DFT results

r²SCAN run on hexagonal In3Ag2PtY3 [No. 189] finished: hull distance = 28 meV per atom, cohesive energy (E_coh) = 4.14 eV/atom, density of states at the Fermi level = 0.52 per eV per atom, unenhanced Sommerfeld coefficient γ = 11.07 mJ/(mol K²), crystal density = 8.30 g/cc, DFT+SOC formation energy = -0.696 eV/atom
r²SCAN run on tetragonal Y5GeSe4 [No. 87] finished: hull distance = 0.0 meV per atom, cohesive energy (E_coh) = 5.37 eV/atom, density of states at the Fermi level = 0.39 per eV per atom, unenhanced Sommerfeld coefficient γ = 9.2 mJ/(mol K²), crystal density = 5.69 g/cc
PBEsol run on δ′-niobium nitride (NbN) [No. 194], external pressure of 5 GPa finished: min. optical phonon freq. at Γ (imag. as negative) = 182.6 cm⁻¹, average linear thermal expansion coefficient at room temperature = 4.343 ×10⁻⁶ K⁻¹, linear thermal expansion coefficient perpendicular to the c axis at room temperature = 5.735 ×10⁻⁶ K⁻¹, linear thermal expansion coefficient parallel to the c axis at room temperature = 1.560 ×10⁻⁶ K⁻¹, thermodynamic Grüneisen parameter γth at room temperature = 1.613, Cp(300 K) = 36.64 J/(mol K); vs experiment: NbN (cubic, Fm-3m) at ambient pressure: linear thermal expansion coefficient = 10.1 10⁻⁶/K (293 to 1273 K); NbN (fcc, Fm-3m) at ambient pressure: linear thermal expansion coefficient = 10.1 10⁻⁶/K; NbN (phase not stated) at ambient pressure: heat capacity = 38.99 J/(mol K) (298.15 K)
r²SCAN run on cubic boron arsenide (BAs) finished: 50 K vibrational entropy = 1.0 J/(mol K), 100 K vibrational entropy = 6.2 J/(mol K), 200 K vibrational entropy = 19.0 J/(mol K), 298 K vibrational entropy = 30.8 J/(mol K), 600 K vibrational entropy = 58.8 J/(mol K), 1000 K vibrational entropy = 82.6 J/(mol K); vs experiment: standard entropy = 31.5 J/(mol K) (298 K)
r²SCAN run on tetragonal BiGaMg2 [No. 123] finished: hull distance = 181 meV per atom, cohesive energy (E_coh) = 2.21 eV/atom, density of states at the Fermi level = 0.30 per eV per atom, unenhanced Sommerfeld coefficient γ = 2.80 mJ/(mol K²), crystal density = 5.92 g/cc, DFT+SOC formation energy = -0.058 eV/atom
r²SCAN run on orthorhombic PdRu5Sc6 [No. 71] finished: hull distance = 0.0 meV per atom, cohesive energy (E_coh) = 5.65 eV/atom, density of states at the Fermi level = 0.51 per eV per atom, unenhanced Sommerfeld coefficient γ = 14.4 mJ/(mol K²), crystal density = 7.41 g/cc
r²SCAN run on Sc4Pt9Al24 [P-1] finished: hull distance = 0.0 meV per atom, cohesive energy (E_coh) = 5.10 eV/atom, density of states at the Fermi level = 0.21 per eV per atom, unenhanced Sommerfeld coefficient γ = 18.1 mJ/(mol K²), crystal density = 7.06 g/cc, DFT+SOC formation energy = -0.946 eV/atom
r²SCAN run on tetragonal Ni10DySi2 [No. 129] finished: hull distance = 13 meV per atom, density of states at the Fermi level = 0.73 per eV per atom, unenhanced Sommerfeld coefficient γ = 22.5 mJ/(mol K²), crystal density = 8.82 g/cc, net magnetic moment excluding 4f moments = 0.00 μB per formula unit
r²SCAN run on CaScAs [P4/nmm] finished: hull distance = 58 meV per atom, cohesive energy (E_coh) = 4.08 eV/atom, density of states at the Fermi level = 0.31 per eV per atom, unenhanced Sommerfeld coefficient γ = 2.19 mJ/(mol K²), crystal density = 3.77 g/cc
r²SCAN run on tetragonal AlTa4B [No. 124] finished: hull distance = 12 meV per atom, cohesive energy (E_coh) = 7.38 eV/atom, density of states at the Fermi level = 0.45 per eV per atom, unenhanced Sommerfeld coefficient γ = 6.36 mJ/(mol K²), crystal density = 13.76 g/cc, DFT+SOC formation energy = -0.456 eV/atom
r²SCAN run on monoclinic GaAgLa [No. 12] finished: hull distance = 31 meV per atom, cohesive energy (E_coh) = 3.75 eV/atom, density of states at the Fermi level = 0.56 per eV per atom, unenhanced Sommerfeld coefficient γ = 3.96 mJ/(mol K²), crystal density = 7.32 g/cc
r²SCAN run on tetragonal Mn2La3N6 [No. 139] finished: hull distance = 36 meV per atom, cohesive energy (E_coh) = 5.39 eV/atom, density of states at the Fermi level = 0.35 per eV per atom, unenhanced Sommerfeld coefficient γ = 9.0 mJ/(mol K²), crystal density = 6.75 g/cc
PBEsol+DMFT run on MoAu [Pmmn] finished: Sommerfeld coefficient γ = 3.496 mJ/(mol K²)
PBEsol+DMFT run on tetragonal TiLaSiGe2 [No. 119] finished: Sommerfeld coefficient γ = 6.695 mJ/(mol K²)
PBEsol+DMFT run on trigonal Al3Ni2 [No. 164], cell parameters taken from Rh2Al3 finished: Sommerfeld coefficient γ = 4.030 mJ/(mol K²)
PBEsol+DMFT run on cubic NiInSb [No. 216] finished: Sommerfeld coefficient γ = 3.009 mJ/(mol K²)
r²SCAN+rVV10 run on monoclinic Ag2SbAsTe4 [No. 10] finished: hull distance = 29 meV per atom, cohesive energy (E_coh) = 2.82 eV/atom, density of states at the Fermi level = 0.27 per eV per atom, unenhanced Sommerfeld coefficient γ = 5.12 mJ/(mol K²), crystal density = 7.23 g/cc, DFT+SOC formation energy = -0.038 eV/atom
a learned potential, harmonic, at constant volume, without any electrons' part, on a structure that the potential relaxed and DFT didn't run on CaSO4 [I41/amd] finished: harmonic heat capacity at 298 K by a learned potential = 96.0 J/(mol K); vs experiment: CaSO4 (anhydrite, Cmcm): heat capacity = 97.65 J/(mol K) (298 K)
r²SCAN run on tetragonal BiMgBaF [No. 129] finished: min. optical phonon freq. at Γ (imag. as negative) = 58.22 cm⁻¹, average linear thermal expansion coefficient at room temperature = 16.42 ×10⁻⁶ K⁻¹, thermodynamic Grüneisen parameter γth at room temperature = 1.310, Cp(300 K) = 96.88 J/(mol K), 298.15 K entropy = 154.84 J/(mol K)
PBEsol+DMFT run on tetragonal AgRh2Y3 [No. 123], (110) face, 9.6 Å slab finished: Sommerfeld coefficient γ = 8.310 mJ/(mol K²)
r²SCAN, harmonic run on cubic Mg2BiO4 [No. 227] finished: upper-to-lower edge frequency ratio of the lowest phonon band gap (r2SCAN, 1 if no gap) = 1.14, ZPVE (r²SCAN) = 60.9 meV per atom, r²SCAN-calculated S_vib at 298 K = 137.9 J/(mol K)
PBEsol+DMFT run on TiFe4Ir [F-43m], -1.2% uniaxial strain along [001] finished: Sommerfeld coefficient γ = 110.22 mJ/(mol K²)
r²SCAN run on La2Hf2O5Se2 [I4/mmm] finished: 50 K vibrational entropy = 25 J/(mol K), 100 K vibrational entropy = 90 J/(mol K), 200 K vibrational entropy = 208 J/(mol K), 298 K vibrational entropy = 295 J/(mol K), 600 K vibrational entropy = 470 J/(mol K), 1000 K vibrational entropy = 606 J/(mol K)
r²SCAN run on monoclinic NbTiHf2C4 [No. 10] finished: hull distance = 22 meV per atom, cohesive energy (E_coh) = 7.74 eV/atom, density of states at the Fermi level = 0.21 per eV per atom, unenhanced Sommerfeld coefficient γ = 3.92 mJ/(mol K²), crystal density = 9.78 g/cc, DFT+SOC formation energy = -0.949 eV/atom